formula; symmetry; case; method; remark; result
La3PuO7; Cmcm; -; r2SCAN; -; ΔE_f -3.60 eV per atom
CuMnZrS4; Imma; at a temperature of 300 K; r2SCAN; "metallic, and in good metals electrons carry most of the heat; the lattice part leaves out scattering by electrons, so may be too high"; "a-axis phonon thermal conductivity κ_ph 3.6 W/(m K); lattice thermal conductivity along the b axis 3.0 W/(m K); κ_L along c 2.5 W/(m K)"
film of Ru(10-10) on Ba2ZnO3(001); -; -; r2SCAN+rVV10; this method failed a lab check: work of separation; work of separation per unit area 1.50 J/m2
BaGe2P2; P4_2mc; at a temperature of 300 K; r2SCAN; -; "lattice thermal conductivity κ_L 2.2 W/(m K); κ_L (isotopically pure) 2.3 W/(m K); lattice contribution to the thermal conductivity with 100 nm grains 1.3 W/(m K); phononic thermal diffusivity 1.5 mm²/s; isochoric heat capacity per unit volume 1.52 MJ/(m³ K); anharmonic phonon linewidth as a percentage of phonon frequency (weighted by heat capacity) 1.8"
Ge2SeS3; Cm; hole transport; HSE06 + spin-orbit coupling; -; "thermopower at 900 K for a doping level of 1e+18 cm⁻³ 786 μV/K; thermopower at 900 K for a doping level of 1e+19 cm⁻³ 588 μV/K; thermopower at 900 K for a doping level of 1e+20 cm⁻³ 390 μV/K; thermopower at 900 K for a doping level of 1e+21 cm⁻³ 192 μV/K"
Li2MgPd2In2; R-3m; -; r2SCAN; -; "ε″ (interband, 0.5 eV) 43; ε″ (interband, 0.75 eV) 22; ε″ (interband, 1 eV) 25; ε″ (interband, 1.25 eV) 23; ε″ (interband, 1.5 eV) 18; ε″ (interband, 2 eV) 6.8"
Sc3SiS2; Immm; -; LDA; -; electronic DOS in a window of about ±0.2 eV centered on the Fermi energy 0.320 states/eV per atom
NH4NaLi2(SO4)2; C2; -; r2SCAN; -; "K/G 1.87; longitudinal sound velocity 5.25 km/s; shear sound velocity 2.93 km/s; average speed of sound 3.27 km/s; T_Debye 444 K; lower limit of lattice thermal conductivity 1.3 W/(m K)"